{"formula": "ZrPdAg", "sg": "I4mm", "xc": "PET-OMAD-S (machine-learned potential)", "unit cell volume [Å³]": 104.8, "number of formula units Z": 2}
{"formula": "CaPbHf2O6", "sg": "Amm2", "xc": "r²SCAN", "unit cell volume [Å³]": 270.5, "number of formula units Z": 2}
{"formula": "PtAlSi", "sg": "P42/mmc", "xc": "r²SCAN", "unit cell volume [Å³]": 97.44, "number of formula units Z": 2}
{"formula": "AuInSSe", "sg": "Cm", "xc": "GGA-PBEsol", "unit cell volume (8 atoms) [Å³]": 207.2}
{"formula": "Ag5H4F", "sg": "R-3m", "xc": "r²SCAN", "unit cell volume (hexagonal axes, 30 atoms) [Å³]": 334.8}
{"formula": "TaSi3Ge4", "sg": "P-4m2", "xc": "MACE-MPA-0 (machine-learned potential)", "unit cell volume (8 atoms) [Å³]": 178.4}
{"formula": "LaAg3Al", "sg": "I4mm", "xc": "PET-OMAD-S (machine-learned potential)", "remark": "doubtful: it relaxed to a cell whose proportions differ from the given one's by over 8%", "unit cell volume [Å³]": 211.1, "number of formula units Z": 2}
{"formula": "Hf2CSn", "sg": "R3m", "xc": "SevenNet-0 (machine-learned potential)", "unit cell volume (hexagonal axes) [Å³]": 210.4, "number of formula units Z": 3, "volume per atom [Å³]": 17.53}
{"formula": "ilmenite NaBiO3", "xc": "HSE", "unit cell volume (hexagonal axes, Z = 6) [Å³]": 432.0}
{"formula": "HfSn2Te6", "sg": "C2/m", "xc": "r2SCAN+D3(BJ)", "unit cell volume [Å³]": 581.2, "number of atoms in the cell": 18}
{"formula": "CaPdAl3", "sg": "I4mm", "xc": "r²SCAN", "unit cell volume [Å³]": 196.5, "number of formula units Z": 2}
{"formula": "Cs2AgBiBr6", "sg": "Fm-3m", "xc": "SCAN", "unit cell volume [Å³]": 1444, "number of atoms in the cell": 40}
{"formula": "YTiAg4", "sg": "Cmmm", "xc": "r²SCAN", "unit cell volume (Z = 2) [Å³]": 230.1, "volume per atom [Å³]": 19.18}
{"formula": "SbY3O6", "sg": "R3", "xc": "GGA-PBEsol", "unit cell volume (hexagonal axes) [Å³]": 433.6, "number of atoms in the cell": 30}
{"formula": "CdAg", "sg": "P4/mmm", "xc": "r²SCAN", "unit cell volume [Å³]": 37.51, "number of atoms in the cell": 2, "volume per atom [Å³]": 18.76}
{"formula": "Ag2CuNTe4", "sg": "I-4", "xc": "GGA-PBEsol", "unit cell volume (Z = 2) [Å³]": 391.5}
{"formula": "BaYb2NiO5", "sg": "Immm", "xc": "HSE", "remark": "doubtful: the pseudopotential, basis or grid may have caused an error", "unit cell volume (18 atoms) [Å³]": 234.8}
{"formula": "Li6YLuBi4", "sg": "C2/m", "xc": "HSE", "unit cell volume [Å³]": 534.1, "number of atoms in the cell": 24}
{"formula": "InGaAl2N4", "sg": "P3m1", "xc": "SevenNet-0 (machine-learned potential)", "unit cell volume (16 atoms) [Å³]": 195.5, "volume per atom [Å³]": 12.22}
{"formula": "Ca3BBiO3", "sg": "P63/mmc", "xc": "LDA", "unit cell volume [Å³]": 283.3, "number of atoms in the cell": 16, "volume per atom [Å³]": 17.71}
{"formula": "Nb3V5Pt", "sg": "Imm2", "xc": "GGA-PBEsol", "unit cell volume (Z = 2) [Å³]": 264.8, "volume per atom [Å³]": 14.71}
{"formula": "Cs4Sr4AsPBi2", "sg": "I4mm", "xc": "HSE", "unit cell volume [Å³]": 1090, "number of formula units Z": 2, "volume per atom [Å³]": 45.40}
{"formula": "PbCu2F6", "sg": "C2/m", "xc": "r2SCAN+U", "unit cell volume (Z = 2) [Å³]": 260.8}
{"formula": "MnB4", "sg": "P21/c", "xc": "optB88-vdW", "unit cell volume [Å³]": 145.6, "number of atoms in the cell": 20}